Simulation summary

Compound & Space group & Case & Method & Remark & Result \\
\hline
CMgSc2Sn & No. 123 & - & HSE06 hybrid DFT & - & bandgap calculated with spin–orbit coupling (SOC) 0.00 eV \\
Cu2GeS2Te2Zn & No. 42 & - & r2SCAN meta-GGA & - & bandgap calculated with spin–orbit coupling (SOC) 0.00 eV \\
ordered SbTe0.5Se2.5 & No. 63 & - & HSE06 hybrid DFT & - & bandgap calculated with spin–orbit coupling (SOC) 0.00 eV \\
Y5BTe4 & I4 & - & HSE06 hybrid DFT & - & bandgap calculated with spin–orbit coupling (SOC) 0.00 eV \\
Mn2SbSe6Tl3 & No. 12 & - & r2SCAN+rVV10 & - & bandgap calculated with spin–orbit coupling (SOC) 0.00 eV \\
SSe3Te3Y8 & No. 166 & - & HSE06 hybrid DFT & - & bandgap calculated with spin–orbit coupling (SOC) 0.00 eV \\
BaCuRhSb2 & No. 129 & - & HSE06 hybrid DFT & - & bandgap calculated with spin–orbit coupling (SOC) 0.00 eV \\
HoBi7Zn16V8O48 & P1 & - & HSE06 hybrid DFT & 4f levels left out & bandgap calculated with spin–orbit coupling (SOC) 4.03 eV \\
CoPtTe4 & No. 10 & - & r2SCAN+rVV10 & - & bandgap calculated with spin–orbit coupling (SOC) 0.00 eV \\
BePd6Sb2 & No. 189 & - & r2SCAN meta-GGA & - & bandgap calculated with spin–orbit coupling (SOC) 0.00 eV \\
ordered Hf0.5Ti0.5Te2 & No. 10 & - & HSE06 hybrid DFT & - & bandgap calculated with spin–orbit coupling (SOC) 0.00 eV \\
Ga3PdSn4Sr2 & No. 115 & - & r2SCAN meta-GGA & - & bandgap calculated with spin–orbit coupling (SOC) 0.00 eV \\
AuGaSr2 & No. 38 & - & r2SCAN meta-GGA & - & bandgap calculated with spin–orbit coupling (SOC) 0.00 eV \\
Hf3Rh & No. 123 & - & r2SCAN meta-GGA & - & bandgap calculated with spin–orbit coupling (SOC) 0.00 eV \\
Bi8Ga16WS31 & P1 & - & r2SCANh & - & bandgap calculated with spin–orbit coupling (SOC) 1.20 eV; mass density 4.78 g/cm³; energy above the lowest-energy combination of other phases 118 meV atom⁻¹ \\
Sc4Pd3Pt & R-3m & - & r2SCAN meta-GGA & - & bandgap calculated with spin–orbit coupling (SOC) 0.00 eV \\
Cs2Cu2F7Tl & No. 139 & - & r2SCAN meta-GGA & - & bandgap calculated with spin–orbit coupling (SOC) 0.00 eV \\
Cu2CdGeTe2Se2 & No. 121 & random substitutional alloy & HSE06 hybrid DFT & - & bandgap calculated with spin–orbit coupling (SOC) 0.65 eV; computed bandgap bowing coefficient b 0.28 eV; band gap bowing with SOC 0.22 eV \\
AuRhTe4 & No. 12 & - & r2SCAN+rVV10 & - & bandgap calculated with spin–orbit coupling (SOC) 0.00 eV \\
Hf2Se3 & C2/m & - & r2SCAN meta-GGA & - & bandgap calculated with spin–orbit coupling (SOC) 0.00 eV \\
Mg2Ir3Sb & P-3m1 & - & r2SCAN meta-GGA & - & bandgap calculated with spin–orbit coupling (SOC) 0.00 eV \\
CuLaPtSi2 & No. 119 & - & r2SCAN meta-GGA & - & bandgap calculated with spin–orbit coupling (SOC) 0.00 eV \\
CaInBi & Cmcm & - & HSE06 hybrid DFT & - & bandgap calculated with spin–orbit coupling (SOC) 0.00 eV \\
Ga2Pt8Sn & No. 12 & - & r2SCAN meta-GGA & - & bandgap calculated with spin–orbit coupling (SOC) 0.00 eV \\
AuHf4N2Sn & No. 187 & - & r2SCAN meta-GGA & - & bandgap calculated with spin–orbit coupling (SOC) 0.00 eV \\
GaHf4Zr & No. 12 & - & r2SCAN meta-GGA & - & bandgap calculated with spin–orbit coupling (SOC) 0.00 eV \\
Cs3Sc2ThTe6 & C2/m & - & r2SCAN+rVV10 & - & bandgap calculated with spin–orbit coupling (SOC) 0.00 eV \\
CeZr7O16 & P1 & - & HSE06 hybrid DFT & - & bandgap calculated with spin–orbit coupling (SOC) 3.74 eV \\
Co2HfNb4Se12 & No. 12 & - & r2SCAN+rVV10 & - & bandgap calculated with spin–orbit coupling (SOC) 0.00 eV \\
CaxSr1−xSnO3 (x = 0.75) & No. 62 & random substitutional alloy & HSE06 hybrid DFT & - & bandgap calculated with spin–orbit coupling (SOC) 3.98 eV; computed Eg^dir 4.21 eV; computed bandgap bowing coefficient b 0.23 eV \\
Ga6IrSr & No. 123 & - & r2SCAN meta-GGA & - & bandgap calculated with spin–orbit coupling (SOC) 0.00 eV \\
Sr4Cu2WMoO12 & P4/m & - & r2SCAN+U & - & bandgap calculated with spin–orbit coupling (SOC) 1.77 eV \\